DFT results

Q: What does r2SCAN+rVV10 give for RbSmSe2 in #166?
A: The volume of the unit cell (hexagonal axes, Z = 3) is 377.9 Å³ and the volume per atom is 31.49 Å³.